First-principles data

At the r2SCAN meta-GGA level, neutral Va$_\text{Pd}$ in half-Heusler ScPdSb shows a change of the net moment by a vacancy of 0.00 μB. According to r2SCAN meta-GGA, neutral Va$_\text{O}$ in orthorhombic perovskite calcium titanium oxide has a change of the net moment by a vacancy of 0.00 μB.